r²SCAN+rVV10 with HSE06 band edges run on W(110) (Im3̄m) contact to YCuO₂(101̄0) (P6₃/mmc) (remark: this method failed a lab check: a barrier's change between two metals on one substrate) finished: n-type Schottky barrier height = 1.59 eV, p-type Schottky barrier height = 2.34 eV
r²SCAN+rVV10 with HSE06 band edges run on Ni₃N(0001) (P6₃22) contact to CdO(100) (Fm3̄m) (remark: this method failed a lab check: a barrier's change between two metals on one substrate) finished: n-type Schottky barrier height = -1.11 eV, p-type Schottky barrier height = 1.99 eV